Simulation summary

Crystal & Space group & Functional & Result \\
\hline
hexagonal Co3ScB2 & P6/mmm & r2SCAN & cell volume (Z = 1) 60.26 Å³ \\
cubic AgLi2Sb & F-43m & r2SCAN & unit-cell volume 289.4 Å³; number of atoms in the cell 16 \\